mBEEF run on K2TlBr3 (Immm, orthorhombic) finished: cell volume (12 atoms) = 451.9 Å³
DFT (r2SCAN) run on Fe4RuIrAl6 (I4/mmm, tetragonal) (remark: doubtful) finished: cell volume = 304.0 Å³, number of atoms in the cell = 24
DFT (r2SCAN) run on Pt5PdCo6 (Immm, orthorhombic) (remark: doubtful: the cells may be in different spin or electronic states, so their differences needn't come from the stated change) finished: cell volume = 319.6 Å³, number of formula units Z = 2, volume per atom = 13.32 Å³
DFT (r2SCAN) run on Ta12SnRh3 (Fm-3) finished: cell volume (Z = 4) = 1115 Å³